Simulation summary

SrRh2B2 (Fddd); r2SCAN; phonon energy at 50% accumulation of the 77 K electrical resistivity 15 meV
Ca3Ir4Si4 (I-43m); PBEsol+SOC; phonon energy at 50% accumulation of the 77 K electrical resistivity 12 meV
Zr3Al4C6 (R-3m); r2SCAN; phonon energy at 50% accumulation of the 77 K electrical resistivity 20 meV
CdI2-type RhTe2; r2SCAN; phonon energy at 50% accumulation of the 77 K electrical resistivity 7.9 meV